Simulation summary

1. In2NiCaO5 (space group C2/m): r2SCAN+U max. atomic moment 1.67 μB, magnetization 0.00 T, min(E_non-FM) − E_FM -70 meV per magnetic atom
2. In8CoY2 (space group P4/mmm): r2SCAN (remark: the magnetic order is undecided) max. atomic moment 0.53 μB, magnetization 0.00 T, magnitude of the spin polarization at the Fermi level 0.00 %, min(E_non-FM) − E_FM -2 meV per magnetic atom
3. Rh3Cr3S8 (space group P-1): r2SCAN max. atomic moment 2.93 μB, magnetization 0.00 T, magnitude of the spin polarization at the Fermi level 0.00 %, min(E_non-FM) − E_FM -8 meV per magnetic atom
4. Sr23Ni24GaO72 (space group P1): PBEsol (remark: the magnetic order is undecided) max. atomic moment 0.50 μB, magnetization 0.01 T
5. A15 AlV3: r2SCAN+rVV10 max. atomic moment 1.04 μB, magnetization 0.00 T, magnitude of the spin polarization at the Fermi level 0.00 %, min(E_non-FM) − E_FM -8.3 meV per magnetic atom
6. Fe15Mn2Sm2 (space group R-3m): r2SCAN (remark: 4f moments left out) max. atomic moment 3.55 μB, magnetization 1.94 T, magnitude of the spin polarization at the Fermi level 66 %, min(E_non-FM) − E_FM 46 meV per magnetic atom
7. Sc2Co3Al (space group P63/mmc): r2SCAN max. atomic moment 1.64 μB, magnetization 0.49 T, magnitude of the spin polarization at the Fermi level 49 %, min(E_non-FM) − E_FM 6 meV per magnetic atom
8. NiB2O4 (space group C2/c): r2SCAN+U max. atomic moment 1.71 μB, magnetization 0.00 T, min(E_non-FM) − E_FM -7 meV per magnetic atom
9. murdochite (Cu6PbO8): r2SCAN+U max. atomic moment 0.62 μB, magnetization 0.00 T, min(E_non-FM) − E_FM -51.6 meV per magnetic atom
10. Cu3Pd(P2O7)2 (space group P1): r2SCAN+rVV10 (remark: the magnetic order is undecided) max. atomic moment 0.73 μB, magnetization 0.05 T, min(E_non-FM) − E_FM -16 meV per magnetic atom
11. Rh3B7O13Br (space group F-43c): HSE06 max. atomic moment 0.63 μB, magnetization 0.00 T
12. Fe2Ga3Al5 (space group Pc): r2SCAN max. atomic moment 1.22 μB, magnetization 0.00 T, magnitude of the spin polarization at the Fermi level 0.00 %, min(E_non-FM) − E_FM -18 meV per magnetic atom
13. Ga4Cu4Ti3 (space group Immm): r2SCAN max. atomic moment 0.51 μB, magnetization 0.00 T, magnitude of the spin polarization at the Fermi level 0.00 %, min(E_non-FM) − E_FM -10 meV per magnetic atom
14. Zn2Mn (space group I4_1/amd): r2SCAN max. atomic moment 3.55 μB, magnetization 0.00 T, magnitude of the spin polarization at the Fermi level 0.00 %, min(E_non-FM) − E_FM -10 meV per magnetic atom
15. Mn2HF3 (space group P2_1/c): r2SCAN+U max. atomic moment 4.27 μB, magnetization 0.00 T, min(E_non-FM) − E_FM -36.3 meV per magnetic atom
16. MoHf2O6 (space group P-1): r2SCAN+rVV10 max. atomic moment 1.09 μB, magnetization 0.00 T, min(E_non-FM) − E_FM -2 meV per magnetic atom
17. Y2Cr3Sn5 (space group Imma): r2SCAN max. atomic moment 3.02 μB, magnetization 0.00 T, magnitude of the spin polarization at the Fermi level 0.00 %
18. GaCo4Fe3 (space group Im-3m): r2SCAN max. atomic moment 3.05 μB, magnetization 1.89 T, magnitude of the spin polarization at the Fermi level 64 %, min(E_non-FM) − E_FM 199 meV per magnetic atom
19. TiAlSe3 (space group P2_1/m): r2SCAN+U+rVV10 (remark: the magnetic order is undecided) max. atomic moment 0.91 μB, magnetization 0.10 T, min(E_non-FM) − E_FM 0.0 meV per magnetic atom
20. VCaO2 (space group R-3m): r2SCAN+U max. atomic moment 2.20 μB, magnetization 0.00 T, min(E_non-FM) − E_FM -129 meV per magnetic atom
21. MnCr2 (space group P-3m1): r2SCAN+rVV10 max. atomic moment 3.49 μB, magnetization 0.00 T, magnitude of the spin polarization at the Fermi level 0.00 %, min(E_non-FM) − E_FM -242 meV per magnetic atom
22. Bi3Ni3Ti2 (space group P3_112): r2SCAN+rVV10 (remark: the magnetic order is undecided) max. atomic moment 0.29 μB, magnetization 0.01 T, magnitude of the spin polarization at the Fermi level 22 %, min(E_non-FM) − E_FM 1 meV per magnetic atom
23. NbCoTe2 (space group P2_1/c): r2SCAN+rVV10 max. atomic moment 1.23 μB, magnetization 0.00 T, magnitude of the spin polarization at the Fermi level 0.00 %, min(E_non-FM) − E_FM -8 meV per magnetic atom
24. MnYSi (space group P4/nmm): r2SCAN max. atomic moment 3.59 μB, magnetization 0.00 T, magnitude of the spin polarization at the Fermi level 0.00 %, min(E_non-FM) − E_FM -164 meV per magnetic atom